First-principles data

PBEsol+DMFT predicts that BaCu3O4 (Cmmm, orthorhombic) has a γ_el of 24.288 mJ/(mol K²).

r2SCAN gives Ti2Fe3Si (P6_3/mmc, hexagonal) an energy above the convex hull of 0.0 meV atom⁻¹, an E_coh of 5.16 eV/atom, an electronic DOS g(E_F) of 0.36 per eV per atom, a bare electronic specific heat coefficient γ of 5.16 mJ/(mol K²) and a crystal density of 6.25 g cm⁻³.

PBEsol+DMFT predicts that Fe3Pb2 (R-3m, rhombohedral) has a γ_el of 170.10 mJ/(mol K²).

r2SCAN gives BaCaAu2Al2 (P-3m1, trigonal) an energy above the convex hull of 87 meV atom⁻¹, an E_coh of 3.66 eV/atom, an electronic DOS g(E_F) of 0.66 per eV per atom, a bare electronic specific heat coefficient γ of 9.36 mJ/(mol K²), a crystal density of 6.85 g cm⁻³ and a ΔE_f with SOC of -0.661 eV/atom.

r2SCAN predicts that Sc5Zr3N8 (R-3m, rhombohedral) has an energy above the convex hull of 3 meV atom⁻¹, an E_coh of 6.85 eV/atom, an electronic DOS g(E_F) of 0.21 per eV per atom, a bare electronic specific heat coefficient γ of 7.8 mJ/(mol K²) and a crystal density of 5.45 g cm⁻³.

r2SCAN predicts that MnFeRu4Ga2 (P4/mmm) has an energy above the convex hull of 1 meV atom⁻¹, an E_coh of 5.13 eV/atom, an electronic DOS g(E_F) of 0.54 per eV per atom, a bare electronic specific heat coefficient γ of 10.24 mJ/(mol K²) and a crystal density of 10.29 g cm⁻³.

PBEsol+DMFT gives Ta4W2TiAl (P4/mmm, tetragonal) (SL with (m, n) = (1, 1)) a γ_el of 16.864 mJ/(mol K²).

r2SCAN predicts that Sr2Au3P (Pmm2) has an energy above the convex hull of 54 meV atom⁻¹, an E_coh of 3.74 eV/atom, an electronic DOS g(E_F) of 0.29 per eV per atom, a bare electronic specific heat coefficient γ of 4.14 mJ/(mol K²), a crystal density of 8.96 g cm⁻³ and a ΔE_f with SOC of -0.874 eV/atom.

r2SCAN predicts that CaMg12 (I4/mmm, tetragonal) has an energy above the convex hull of 14 meV atom⁻¹, an E_coh of 1.76 eV/atom, an electronic DOS g(E_F) of 0.33 per eV per atom, a bare electronic specific heat coefficient γ of 10.0 mJ/(mol K²) and a crystal density of 1.74 g cm⁻³.

r2SCAN predicts that Hf3Zr2Ni2 (C2/m, monoclinic) has an energy above the convex hull of 33 meV atom⁻¹, an E_coh of 5.95 eV/atom, an electronic DOS g(E_F) of 0.80 per eV per atom, a bare electronic specific heat coefficient γ of 13.23 mJ/(mol K²), a crystal density of 10.33 g cm⁻³ and a ΔE_f with SOC of -0.272 eV/atom.

PBEsol+DMFT gives Ti4CoCu3 (P4mm, tetragonal) a γ_el of 19.488 mJ/(mol K²).

a learned potential, quasi-harmonic to first order, at constant pressure, on a structure that the potential relaxed and DFT didn't gives Ba2CrNbO6 (Fm-3m, cubic) a heat capacity at constant pressure at 300 K by a learned potential of 201 J/(mol K).